First-principles data

amorphous Hf0.39Al0.38Zr0.23O1.81 / r2SCAN meta-GGA (remark: a learned potential made the glass) / static dielectric constant: 15.541
amorphous Zn75Hf25 oxide / r2SCAN meta-GGA (remark: a learned potential made the glass) / static dielectric constant: 15.339
amorphous Ta0.66Zn0.34Ox / r2SCAN meta-GGA (remark: a learned potential made the glass) / static dielectric constant: 17.314
amorphous Zn0.75Sn0.25O1.25 / r2SCAN meta-GGA (remark: a learned potential made the glass) / static dielectric constant: 12.986
amorphous SiAlBOxNy (Si:Al:B = 52:37:11, O:N = 48:52) / r2SCAN meta-GGA (remark: a learned potential made the glass) / static dielectric constant: 8.062
amorphous As0.4Te0.25S0.35 / r2SCAN meta-GGA (remark: a learned potential made the glass) / static dielectric constant: 14.118
amorphous Si0.54La0.35Mg0.11O1.715 / r2SCAN meta-GGA (remark: a learned potential made the glass) / static dielectric constant: 11.3
amorphous Si0.55Mg0.35Zr0.1O1.65 / r2SCAN meta-GGA (remark: a learned potential made the glass) / static dielectric constant: 7.479
amorphous Ti0.49Ge0.39Si0.12O2 / r2SCAN meta-GGA (remark: a learned potential made the glass) / static dielectric constant: 10.071
amorphous Hf0.52Al0.39Zr0.09O1.805 / r2SCAN meta-GGA (remark: a learned potential made the glass) / static dielectric constant: 15.9
amorphous Ge29Si28Te43 / r2SCAN meta-GGA (remark: a learned potential made the glass) / static dielectric constant: 17.192
amorphous Al0.79Si0.21O1.605 / r2SCAN meta-GGA (remark: a learned potential made the glass) / static dielectric constant: 7.706